{"compound": "melt-quenched amorphous indium-arsenic-selenium (18 at.% In, 20 at.% As and 62 at.% Se)", "method": "r²SCAN+rVV10", "remark": "a learned potential made the glass; this method failed its lab check; its conductivities tend to be low", "diffuson thermal conductivity (Allen-Feldman) at 300 K [W/m·K]": 0.174, "thermal diffusivity κ/(ρc) at 300 K [mm²/s]": 0.125}